Calculated properties

* CuAl5Se8 (C2): r²SCAN dE_g/dT at room temperature -0.57 meV/K, energy gap shift due to zero-point motion -127 meV, band gap renormalization at room temperature -241 meV, temperature-induced bandgap shift from 0 K to 300 K -114 meV, ⟨ε_∞⟩ 5.90
* orthorhombic lithium thioindate: r²SCAN dE_g/dT at room temperature -0.90 meV/K, energy gap shift due to zero-point motion -191 meV, band gap renormalization at room temperature -373 meV, temperature-induced bandgap shift from 0 K to 300 K -182 meV, ⟨ε_∞⟩ 4.60